Simulation summary

[Boltzmann equation in PET-OMAD (on a structure that the potential relaxed and DFT didn't)] CuLi2Sb (F-43m, no. 216), temperature: 300: average lattice thermal conductivity at 300 K from the Boltzmann transport equation with a machine-learned potential = 3.10 W m-1 K-1, κL along the highest-κL direction (BTE, MLIP, 300 K) = 3.10 W m-1 K-1, lowest principal lattice thermal conductivity (LTC) at 300 K from a phonon BTE calculation with a machine learning potential (MLP) = 3.10 W m-1 K-1, MLIP-based Boltzmann-transport lattice thermal conductivity anisotropy (highest/lowest direction) at 300 K = 1.00, average isotopically pure lattice thermal conductivity at 300 K (BTE, machine-learning potential) = 3.10 W m-1 K-1, MLIP-predicted mean relative line width of the phonon modes at 300 K from the Peierls-Boltzmann equation = 3.9 %
[Boltzmann equation in PET-MAD, on a structure that the potential relaxed and DFT didn't] ZrSn2O6 (Pnnm), temperature: 300, grain: 20: average lattice thermal conductivity at 300 K from the Boltzmann transport equation with a machine-learned potential = 26.18 W m-1 K-1, κL along the highest-κL direction (BTE, MLIP, 300 K) = 32.41 W m-1 K-1, lowest principal lattice thermal conductivity (LTC) at 300 K from a phonon BTE calculation with a machine learning potential (MLP) = 20.93 W m-1 K-1, MLIP-based Boltzmann-transport lattice thermal conductivity anisotropy (highest/lowest direction) at 300 K = 1.55, average isotopically pure lattice thermal conductivity at 300 K (BTE, machine-learning potential) = 27.05 W m-1 K-1, MLIP-predicted mean relative line width of the phonon modes at 300 K from the Peierls-Boltzmann equation = 1.1 %
[Boltzmann equation in PET-MAD, on a structure that the potential relaxed and DFT didn't] Cd2BaP2 (P-3m1, no. 164), temperature: 300: average lattice thermal conductivity at 300 K from the Boltzmann transport equation with a machine-learned potential = 5.62 W m-1 K-1, κL along the highest-κL direction (BTE, MLIP, 300 K) = 6.00 W m-1 K-1, lowest principal lattice thermal conductivity (LTC) at 300 K from a phonon BTE calculation with a machine learning potential (MLP) = 4.86 W m-1 K-1, MLIP-based Boltzmann-transport lattice thermal conductivity anisotropy (highest/lowest direction) at 300 K = 1.23, average isotopically pure lattice thermal conductivity at 300 K (BTE, machine-learning potential) = 5.88 W m-1 K-1, MLIP-predicted mean relative line width of the phonon modes at 300 K from the Peierls-Boltzmann equation = 1.1 %
[Boltzmann equation in PET-OMat, on a structure that the potential relaxed and DFT didn't] Rb2Ba2CeO5 (C2), temperature: 300: average lattice thermal conductivity at 300 K from the Boltzmann transport equation with a machine-learned potential = 1.43 W m-1 K-1, κL along the highest-κL direction (BTE, MLIP, 300 K) = 1.73 W m-1 K-1, lowest principal lattice thermal conductivity (LTC) at 300 K from a phonon BTE calculation with a machine learning potential (MLP) = 1.13 W m-1 K-1, MLIP-based Boltzmann-transport lattice thermal conductivity anisotropy (highest/lowest direction) at 300 K = 1.53, average isotopically pure lattice thermal conductivity at 300 K (BTE, machine-learning potential) = 1.43 W m-1 K-1, MLIP-predicted mean relative line width of the phonon modes at 300 K from the Peierls-Boltzmann equation = 7.5 %
[Boltzmann equation in PET-MAD, on a structure that the potential relaxed and DFT didn't] SrTh2N2F4 (P-3m1), temperature: 300: average lattice thermal conductivity at 300 K from the Boltzmann transport equation with a machine-learned potential = 3.66 W m-1 K-1, κL along the highest-κL direction (BTE, MLIP, 300 K) = 4.32 W m-1 K-1, lowest principal lattice thermal conductivity (LTC) at 300 K from a phonon BTE calculation with a machine learning potential (MLP) = 2.35 W m-1 K-1, MLIP-based Boltzmann-transport lattice thermal conductivity anisotropy (highest/lowest direction) at 300 K = 1.83, average isotopically pure lattice thermal conductivity at 300 K (BTE, machine-learning potential) = 3.67 W m-1 K-1, MLIP-predicted mean relative line width of the phonon modes at 300 K from the Peierls-Boltzmann equation = 3.2 %
[Boltzmann equation in PET-OMAD, on a structure that the potential relaxed and DFT didn't] BiAsO4 (I41/amd), temperature: 300: average lattice thermal conductivity at 300 K from the Boltzmann transport equation with a machine-learned potential = 3.42 W m-1 K-1, κL along the highest-κL direction (BTE, MLIP, 300 K) = 5.08 W m-1 K-1, lowest principal lattice thermal conductivity (LTC) at 300 K from a phonon BTE calculation with a machine learning potential (MLP) = 2.59 W m-1 K-1, MLIP-based Boltzmann-transport lattice thermal conductivity anisotropy (highest/lowest direction) at 300 K = 1.96, average isotopically pure lattice thermal conductivity at 300 K (BTE, machine-learning potential) = 3.42 W m-1 K-1, MLIP-predicted mean relative line width of the phonon modes at 300 K from the Peierls-Boltzmann equation = 2.9 %
[Boltzmann equation in PET-MAD (on a structure that the potential relaxed and DFT didn't)] ScMgKF6 (F-43m, no. 216), temperature: 300: average lattice thermal conductivity at 300 K from the Boltzmann transport equation with a machine-learned potential = 5.10 W m-1 K-1, κL along the highest-κL direction (BTE, MLIP, 300 K) = 5.10 W m-1 K-1, lowest principal lattice thermal conductivity (LTC) at 300 K from a phonon BTE calculation with a machine learning potential (MLP) = 5.10 W m-1 K-1, MLIP-based Boltzmann-transport lattice thermal conductivity anisotropy (highest/lowest direction) at 300 K = 1.00, average isotopically pure lattice thermal conductivity at 300 K (BTE, machine-learning potential) = 5.20 W m-1 K-1, MLIP-predicted mean relative line width of the phonon modes at 300 K from the Peierls-Boltzmann equation = 3.0 %
[Boltzmann equation in PET-MAD (on a structure that the potential relaxed and DFT didn't)] NiMgF6 (P312, no. 149), temperature: 300: average lattice thermal conductivity at 300 K from the Boltzmann transport equation with a machine-learned potential = 7.50 W m-1 K-1, κL along the highest-κL direction (BTE, MLIP, 300 K) = 9.40 W m-1 K-1, lowest principal lattice thermal conductivity (LTC) at 300 K from a phonon BTE calculation with a machine learning potential (MLP) = 6.60 W m-1 K-1, MLIP-based Boltzmann-transport lattice thermal conductivity anisotropy (highest/lowest direction) at 300 K = 1.43, average isotopically pure lattice thermal conductivity at 300 K (BTE, machine-learning potential) = 7.60 W m-1 K-1, MLIP-predicted mean relative line width of the phonon modes at 300 K from the Peierls-Boltzmann equation = 1.7 %